First-principles data

L12 TaCo3 [Pm-3m], Be substituting for Co, 4.17% Be by r2SCAN+SOC → density of states within about 0.4 eV of the Fermi level 0.780 states/eV per atom
Au₄Zn₃In [P4/mmm, No. 123], neutral Zn-site vacancy (site 2 of 3), supercell of 32 atoms by r²SCAN → density of states within about 0.4 eV of the Fermi level 0.265 states/eV per atom
CaLaCu₂Si₄ [Amm2, No. 38] by HSE → density of states within about 0.4 eV of the Fermi level 0.238 states/eV per atom
NbGeC₂ [P3m1, No. 156], with the lattice vectors of NbSiC₂ by TPSS → density of states within about 0.4 eV of the Fermi level 0.318 states/eV per atom